Simulation summary

r²SCAN predicts that the tantalum nickel silicide Ta4Ni3Si2 in P-62m, hexagonal has a conventional cell volume (Z = 1) of 128.4 Å³.

HSE06 gives Zr2N2Se in P6_3/mmc, hexagonal a cell volume (Z = 2) of 151.3 Å³ and a volume per atom of 15.13 Å³.

r²SCAN gives the strontium rhodium iridium boride Sr2Rh3Ir2B4 in Fmmm, orthorhombic a unit cell volume (Z = 4) of 633.6 Å³ and a volume per atom of 14.40 Å³.

r²SCAN predicts that Ta2Nb2CN3 in I4/mmm, tetragonal has a volume of the unit cell of 173.4 Å³, a number of atoms in the cell of 16 and a volume per atom of 10.84 Å³.

PBE gives Er2V3Sn5 intermetallic in Cmc2_1, orthorhombic a volume of the conventional unit cell of 901.2 Å³ and a number of atoms in the cell of 40.

r²SCAN gives the scandium nickel silicide Sc6Ni2Si in Immm, orthorhombic a unit cell volume (Z = 4) of 695.5 Å³.

BEEF-vdW gives YHf2Al4 intermetallic in I4/mmm, tetragonal a volume of the unit cell (Z = 2) of 283.5 Å³.

r²SCAN gives Sc7Tl3 intermetallic in Cmmm, orthorhombic a volume of the unit cell (20 atoms) of 464.8 Å³ and a volume per atom of 23.24 Å³.

PBEsol predicts that WMo3 intermetallic in Immm, orthorhombic has a cell volume V of 123.5 Å³ and a number of formula units Z of 2.

PBEsol predicts that Rh2CoSn intermetallic in I4/mmm, tetragonal has a unit cell volume (8 atoms) of 114.0 Å³.

r²SCAN+D4 predicts that SbAsP2 in Cm has a unit cell volume of 614.0 Å³, a number of atoms in the cell of 24 and a volume per atom of 25.58 Å³.

PBE gives the manganese cobalt nickel germanide Mn4CoNi3Ge4 in Pm, monoclinic a conventional cell volume of 155.5 Å³ and a number of atoms in the cell of 12.